DFT results

GaB3N2P2 in Imm2 by MACE-MPA-0+D3(BJ) (machine-learned potential) (remark: doubtful: it relaxed to a cell whose proportions differ from the given one's by over 8%) → conventional cell volume (Z = 2) 219.8 Å³
Sc2STe2 in R-3m by rev-vdW-DF2 → unit-cell volume (hexagonal axes) 378.7 Å³, number of atoms in the cell 15
ZrMoN2 in P-3m1 by r2SCAN → volume of the unit cell (4 atoms) 44.32 Å³
CaZnGe in P-6m2 by r2SCAN → unit cell volume (9 atoms) 195.9 Å³
Co2VGe in Fm-3m by r2SCAN → volume of the conventional unit cell 187.5 Å³, number of formula units Z 4
LaY2LuO6 in P3m1 by LDA → unit cell volume (10 atoms) 133.8 Å³
TaTiWMo in P4mm by PBEsol → unit cell volume (4 atoms) 63.80 Å³
ZrH3 in Pm-3n by r2SCAN → volume of the conventional unit cell (8 atoms) 57.12 Å³
Hf4ZrSnN8 in Amm2 by PBEsol → volume of the unit cell 332.1 Å³, number of formula units Z 2
Cs3Cl2I in P-6m2 by PBE → cell volume 294.4 Å³, number of formula units Z 1
Mg2Ga2PN in Imma by PBEsol → volume of the unit cell 389.8 Å³, number of atoms in the cell 24
Cs4ZnP2 in R-3m by LDA → unit cell volume (hexagonal axes, Z = 3) 812.8 Å³, volume per atom 38.70 Å³